Calculated properties

Within r2SCAN, monoclinic La2RhPdB2N2 in C2, #5 is found to have an electronic DOS in a window of about ±0.4 eV centered on the Fermi energy of 0.292 states/eV per atom and a total energy with respect to the P-4m2-ordered phase of -6.727 meV/atom.